Simulation summary

## MoYF6 in R-3
HSE06 results
largest absolute integrated magnetization in any Mo atomic sphere: 1.76 μB